SevenNet-l3i5 (machine-learned potential) run on TaRuCo2 [P4/mmm] finished: lowest optical phonon at the zone centre (negative if imaginary) = 66.48 cm⁻¹
PET-OMAD-S+D3(BJ) (machine-learned potential) run on CdZnS₂ [P4̄m2] finished: lowest optical phonon at the zone centre (negative if imaginary) = 65.51 cm⁻¹
DFT (r2SCAN) run on HfZr₃N₄ [I4/mmm] finished: lowest optical phonon at the zone centre (negative if imaginary) = 122.8 cm⁻¹
PET-OMat-S (machine-learned potential) run on NiAgCu₂ [I4/mmm] finished: lowest optical phonon at the zone centre (negative if imaginary) = 137.6 cm⁻¹
DFT (r2SCAN) run on NbMo₃ [P4/mmm] finished: lowest optical phonon at the zone centre (negative if imaginary) = 167.2 cm⁻¹, resistivity from phonons at 300 K (in the basal plane) = 4.483 μΩ cm, resistivity from phonons at 300 K (along c) = 4.741 μΩ cm, electron-phonon coupling constant λ = 0.264, electrons' mean free path at 300 K = 18.77 nm
MACE-MPA-0+D3(BJ) (machine-learned potential) run on MgGeO₃ (magnesium metagermanate) [R3̄c] finished: lowest optical phonon at the zone centre (negative if imaginary) = 29.16 cm⁻¹
DFT (PBE) run on KLaTi₂O₆ [Fm3̄m] finished: lowest optical phonon at the zone centre (negative if imaginary) = -157.8 cm⁻¹, mean electronic relative permittivity = 6.728, long-wavelength refractive index (mean over directions) = 2.594, birefringence (extraordinary less ordinary index) = 0.000
PET-MAD-S 1.6 (machine-learned potential) run on Au₂CuAl [I4̄m2] finished: lowest optical phonon at the zone centre (negative if imaginary) = 78.85 cm⁻¹
DFT (PBEsol) run on TiO₂ (titanium(IV) oxide) [Pnma] finished: lowest optical phonon at the zone centre (negative if imaginary) = 20.40 cm⁻¹
DFT (PBEsol) run on RuNiGe₂ [P4/mmm] finished: lowest optical phonon at the zone centre (negative if imaginary) = 105.2 cm⁻¹
DFT (PBEsol) run on YScGaN3 [P3m1] finished: lowest optical phonon at the zone centre (negative if imaginary) = 93.50 cm⁻¹, mean electronic relative permittivity = 9.849, mean lattice thermal conductivity at 300 K = 5.253 W/(m K), lattice thermal conductivity across the c axis at 300 K = 5.814 W/(m K), lattice thermal conductivity along the c axis at 300 K = 4.130 W/(m K), mean lattice thermal conductivity at 300 K with a single isotope of each element = 5.263 W/(m K)
PET-OMat-S (machine-learned potential) run on antifluorite dilithium oxide, applied [001]–[110] shear of +1.5% finished: lowest optical phonon at the zone centre (negative if imaginary) = 425.4 cm⁻¹, mean lattice thermal conductivity at 300 K = 19.87 W/(m K), mean lattice thermal conductivity at 300 K with a single isotope of each element = 20.53 W/(m K)